First-principles data

Within PBEsol, HfMo3V2N6 [P3m1] is found to have a unit cell volume (12 atoms) of 115.4 Å³.